Calculated properties

Within HSE06+D3(BJ), SbSF in Pnma is found to have a unit cell volume of 215.6 Å³, a number of atoms in the cell of 12 and a volume per atom of 17.97 Å³.
lanthanum fluoride in P6_3/mmc was studied in HSE06+D3, where its unit cell volume equals 107.8 Å³ and its number of formula units Z equals 2.